cubic PtCu2Al in F-43m by LAK => conventional cell volume (Z = 4) 216.7 Å³, volume per atom 13.55 Å³
cubic W4PtGaS8 in F-43m by HSE06 => unit cell volume 1009 Å³, number of formula units Z 4
rhombohedral CaVO2 in R-3m by r²SCANh => unit cell volume (hexagonal axes, Z = 3) 137.9 Å³
Zr4S2TeSe5 in P1 by rVV10 (remark: doubtful: it relaxed to a cell whose proportions differ from the given one's by over 8%) => cell volume (12 atoms) 315.1 Å³, volume per atom 26.25 Å³
orthorhombic zinc metavanadate (ZnV2O6) in Pbcn by r²SCAN => unit cell volume 361.1 Å³, number of atoms in the cell 36
BaSnSSe in Pmm2 by PET-MAD-S 1.6 (machine-learned potential) => conventional cell volume (4 atoms) 127.9 Å³
orthorhombic Cd3Se2Te in Imm2 by Stillinger-Weber (force field) => conventional cell volume (12 atoms) 355.9 Å³
monoclinic In2AlGa3P4As2 in C2 by GGA-PBEsol => unit-cell volume 543.7 Å³, number of atoms in the cell 24
trigonal Y2MgRh3 in P-3m1 by r²SCAN => conventional cell volume (12 atoms) 219.1 Å³
orthorhombic InGa2AsSb2 in Imm2 by HSE06 => unit cell volume (Z = 2) 344.4 Å³, volume per atom 28.70 Å³
orthorhombic CoNbO4 in Cmmm by CHGNet 0.3.0 (machine-learned potential) => volume of the unit cell 136.4 Å³, number of formula units Z 2
tetragonal K2CoI4 in I-42m by r²SCAN => unit cell volume 816.1 Å³, number of formula units Z 2, volume per atom 58.29 Å³
orthorhombic CsAgCuTaTe4 in Pma2 by r²SCAN => unit cell volume (Z = 2) 621.9 Å³, volume per atom 38.87 Å³
magnetite (ferroferric oxide) in Fd-3m by CHGNet 0.3.0 (machine-learned potential) => unit cell volume (56 atoms) 621.3 Å³
tetragonal ThMn2GaGe in I4mm by r²SCAN => volume of the unit cell 190.4 Å³, number of atoms in the cell 10, volume per atom 19.04 Å³
hexagonal Ca3Ag3AsP2 in P-62m by PET-MAD-S 1.6 (machine-learned potential) => cell volume (Z = 1) 183.5 Å³